DFT results

Crystal, Space group, System, Functional, Remark, Result
Ba2BiNbO6, R-3, holes, r2SCAN with spin–orbit coupling, -, absolute Seebeck coefficient S(T = 300 K) at doping level N = 1e+18 cm⁻³ 492 μV/K; absolute Seebeck coefficient S(T = 300 K) at doping level N = 1e+19 cm⁻³ 300 μV/K; absolute Seebeck coefficient S(T = 300 K) at doping level N = 1e+20 cm⁻³ 131 μV/K; absolute Seebeck coefficient S(T = 300 K) at doping level N = 1e+21 cm⁻³ 43 μV/K
MgC2S2O6F6, R-3, electrons, r2SCAN with spin–orbit coupling, -, absolute Seebeck coefficient S(T = 300 K) at doping level N = 1e+18 cm⁻³ -521 μV/K; absolute Seebeck coefficient S(T = 300 K) at doping level N = 1e+19 cm⁻³ -325 μV/K; absolute Seebeck coefficient S(T = 300 K) at doping level N = 1e+20 cm⁻³ -141 μV/K; absolute Seebeck coefficient S(T = 300 K) at doping level N = 1e+21 cm⁻³ -27 μV/K
low-temperature monoclinic BaBiO3, P21/c, conduction-band electrons, r2SCAN with spin–orbit coupling, "The undoped crystal's own electrons and holes change the coefficient by 10 μV/K or more up to 10¹⁸ per cm³ at 300 K, up to 10¹⁹ at 600 K and up to 10²⁰ at 900 K, and the second set's often at heavier doping and lower temperature too. Those values hang on the gap, and on giving electrons and holes the same relaxation time. r2SCAN usually makes a gap too narrow. HSE06 gives these bands a gap of 0.60 eV", absolute Seebeck coefficient S(T = 300 K) at doping level N = 1e+18 cm⁻³ -320 μV/K; absolute Seebeck coefficient S(T = 300 K) at doping level N = 1e+19 cm⁻³ -189 μV/K; absolute Seebeck coefficient S(T = 300 K) at doping level N = 1e+20 cm⁻³ -74 μV/K
As2Ca3InN, Immm, holes, r2SCAN with spin–orbit coupling, "The undoped crystal's own electrons and holes change the coefficient by 10 μV/K or more up to 10¹⁹ per cm³ at 300 K, up to 10²⁰ at 600 K and up to 10²⁰ at 900 K, and the second set's often at heavier doping and lower temperature too. Those values, of which some even have their sign reversed, hang on the gap, and on giving electrons and holes the same relaxation time. r2SCAN usually makes a gap too narrow. HSE06 gives these bands a gap of 0.02 eV", absolute Seebeck coefficient S(T = 300 K) at doping level N = 1e+18 cm⁻³ -65 μV/K; absolute Seebeck coefficient S(T = 300 K) at doping level N = 1e+19 cm⁻³ 74 μV/K; absolute Seebeck coefficient S(T = 300 K) at doping level N = 1e+20 cm⁻³ 99 μV/K; absolute Seebeck coefficient S(T = 300 K) at doping level N = 1e+21 cm⁻³ 44 μV/K
F6GeK2, P-3m1, holes, HSE06 with spin–orbit coupling, "The holes are so heavy that they may hop rather than move in bands, which the calculation assumes", absolute Seebeck coefficient S(T = 300 K) at doping level N = 1e+18 cm⁻³ 887 μV/K; absolute Seebeck coefficient S(T = 300 K) at doping level N = 1e+19 cm⁻³ 689 μV/K; absolute Seebeck coefficient S(T = 300 K) at doping level N = 1e+20 cm⁻³ 490 μV/K; absolute Seebeck coefficient S(T = 300 K) at doping level N = 1e+21 cm⁻³ 292 μV/K
SSe2Zr, P21/m, conduction-band electrons, r2SCAN with spin–orbit coupling, "The undoped crystal's own electrons and holes change the coefficient by 10 μV/K or more up to 10¹⁹ per cm³ at 900 K, and the second set's often at heavier doping and lower temperature too. Those values hang on the gap, and on giving electrons and holes the same relaxation time. r2SCAN usually makes a gap too narrow. HSE06 gives these bands a gap of 1.25 eV", absolute Seebeck coefficient S(T = 300 K) at doping level N = 1e+18 cm⁻³ -539 μV/K; absolute Seebeck coefficient S(T = 300 K) at doping level N = 1e+19 cm⁻³ -343 μV/K; absolute Seebeck coefficient S(T = 300 K) at doping level N = 1e+20 cm⁻³ -161 μV/K; absolute Seebeck coefficient S(T = 300 K) at doping level N = 1e+21 cm⁻³ -50 μV/K
B2CaGeO6, R-3, holes, HSE06 with spin–orbit coupling, -, absolute Seebeck coefficient S(T = 300 K) at doping level N = 1e+18 cm⁻³ 794 μV/K; absolute Seebeck coefficient S(T = 300 K) at doping level N = 1e+19 cm⁻³ 596 μV/K; absolute Seebeck coefficient S(T = 300 K) at doping level N = 1e+20 cm⁻³ 398 μV/K; absolute Seebeck coefficient S(T = 300 K) at doping level N = 1e+21 cm⁻³ 205 μV/K
CaSeO4·2H2O, C2/c, holes, r2SCAN with spin–orbit coupling, "The holes are so heavy that they may hop rather than move in bands, which the calculation assumes", absolute Seebeck coefficient S(T = 300 K) at doping level N = 1e+18 cm⁻³ 778 μV/K; absolute Seebeck coefficient S(T = 300 K) at doping level N = 1e+19 cm⁻³ 580 μV/K; absolute Seebeck coefficient S(T = 300 K) at doping level N = 1e+20 cm⁻³ 381 μV/K; absolute Seebeck coefficient S(T = 300 K) at doping level N = 1e+21 cm⁻³ 180 μV/K
BaF12Sb2, P-1, conduction-band electrons, HSE06 with spin–orbit coupling, -, absolute Seebeck coefficient S(T = 300 K) at doping level N = 1e+18 cm⁻³ -458 μV/K; absolute Seebeck coefficient S(T = 300 K) at doping level N = 1e+19 cm⁻³ -263 μV/K; absolute Seebeck coefficient S(T = 300 K) at doping level N = 1e+20 cm⁻³ -99 μV/K
HgCd3Te4, P-4m2, holes, r2SCAN with spin–orbit coupling, "The undoped crystal's own electrons and holes change the coefficient by 10 μV/K or more up to 10¹⁸ per cm³ at 600 K and up to 10¹⁹ at 900 K, and the second set's often at heavier doping and lower temperature too. Those values, of which some even have their sign reversed, hang on the gap, and on giving electrons and holes the same relaxation time. r2SCAN usually makes a gap too narrow. HSE06 gives these bands a gap of 0.84 eV", absolute Seebeck coefficient S(T = 300 K) at doping level N = 1e+18 cm⁻³ 458 μV/K; absolute Seebeck coefficient S(T = 300 K) at doping level N = 1e+19 cm⁻³ 264 μV/K; absolute Seebeck coefficient S(T = 300 K) at doping level N = 1e+20 cm⁻³ 101 μV/K; absolute Seebeck coefficient S(T = 300 K) at doping level N = 1e+21 cm⁻³ 35 μV/K
6R-CaGe2, -, holes, HSE06 with spin–orbit coupling, -, absolute Seebeck coefficient S(T = 300 K) at doping level N = 1e+18 cm⁻³ -41 μV/K; absolute Seebeck coefficient S(T = 300 K) at doping level N = 1e+19 cm⁻³ -41 μV/K; absolute Seebeck coefficient S(T = 300 K) at doping level N = 1e+20 cm⁻³ -37 μV/K
ZrPtSi, Pnma, electrons, r2SCAN with spin–orbit coupling, "The undoped crystal's own electrons and holes change the coefficient by 10 μV/K or more up to 10²⁰ per cm³ at 300 K, up to 10²⁰ at 600 K and up to 10²¹ at 900 K, and the second set's often at heavier doping and lower temperature too. Those values hang on the overlap, and on giving electrons and holes the same relaxation time. HSE06 gives these bands no gap", absolute Seebeck coefficient S(T = 300 K) at doping level N = 1e+18 cm⁻³ -15 μV/K; absolute Seebeck coefficient S(T = 300 K) at doping level N = 1e+19 cm⁻³ -16 μV/K; absolute Seebeck coefficient S(T = 300 K) at doping level N = 1e+20 cm⁻³ -25 μV/K; absolute Seebeck coefficient S(T = 300 K) at doping level N = 1e+21 cm⁻³ -27 μV/K
CaGaN, P4/nmm, electrons, r2SCAN with spin–orbit coupling, "The undoped crystal's own electrons and holes change the coefficient by 10 μV/K or more up to 10²¹ per cm³ at 300 K, up to 10²¹ at 600 K and up to 10²¹ at 900 K, and the second set's often at heavier doping and lower temperature too. Those values hang on the overlap, and on giving electrons and holes the same relaxation time. r2SCAN can close a real gap. HSE06 gives these bands no gap", absolute Seebeck coefficient S(T = 300 K) at doping level N = 1e+18 cm⁻³ -6 μV/K; absolute Seebeck coefficient S(T = 300 K) at doping level N = 1e+19 cm⁻³ -5 μV/K; absolute Seebeck coefficient S(T = 300 K) at doping level N = 1e+20 cm⁻³ -5 μV/K; absolute Seebeck coefficient S(T = 300 K) at doping level N = 1e+21 cm⁻³ -5 μV/K